With PBE, we obtain for Y₃Al (P6₃/mmc, hexagonal) a unit cell volume (Z = 2) of 217.8 Å³.
With r2SCAN, we obtain for IGZO (R3m, rhombohedral) a unit-cell volume (hexagonal axes) of 244.5 Å³ and a number of formula units Z of 3.
Calculations on K₂MnCl₅Br (I4mm, tetragonal) with r2SCAN yield a volume of the conventional unit cell (18 atoms) of 472.2 Å³ and a volume per atom of 26.23 Å³.
Calculations on LiAuI₂ (C2/c, monoclinic) with r2SCAN+rVV10 yield a cell volume (Z = 4) of 503.4 Å³.
With PBE, we obtain for PtAlSi (F4̄3m, cubic) a conventional cell volume (12 atoms) of 199.4 Å³.
With MACE-MPA-0 (machine-learned potential), we obtain for Mn2CoSn (F-43m) a unit cell volume (16 atoms) of 220.9 Å³ and a volume per atom of 13.81 Å³.
With r2SCAN, we obtain for Sr₂MgAu₃In₄ (P4̄m2, tetragonal) a unit cell volume of 251.8 Å³, a number of formula units Z of 1 and a volume per atom of 25.18 Å³.
With PBEsol, we obtain for Sc₃BN₄ (P6̄m2, hexagonal) a conventional cell volume of 96.84 Å³ and a number of formula units Z of 1.
Calculations on Ba2MnTeO6 (Fm-3m) with HSE06 yield a cell volume V (40 atoms) of 554.8 Å³ and a volume per atom of 13.87 Å³.
Calculations on BaSrCa₂As₂O (I4mm, tetragonal) with r2SCAN yield a cell volume V of 361.6 Å³, a number of atoms in the cell of 14 and a volume per atom of 25.83 Å³.
Calculations on TlCu3Se2 (C2/m) with r2SCAN yield a cell volume V (Z = 4) of 472.3 Å³ and a volume per atom of 19.68 Å³.
Calculations on Ba₂ZnAs₂ (Ibam, orthorhombic) with r2SCAN+rVV10 yield a cell volume (20 atoms) of 604.0 Å³.
Calculations on cotunnite-type calcium hydride with r2SCAN yield a conventional cell volume (Z = 4) of 142.1 Å³.
With SevenNet-0 (machine-learned potential), we obtain for SnZn₂CdO₄ (Pm, monoclinic) a unit-cell volume (Z = 1) of 114.7 Å³.
With r2SCAN, we obtain for dititanium carbide (Fd3̄m, cubic) a unit cell volume of 640.8 Å³ and a number of formula units Z of 16.
Calculations on Cs₄NaAgTa₂S₈ (F222, orthorhombic) with PBEsol yield a unit-cell volume (64 atoms) of 2097 Å³.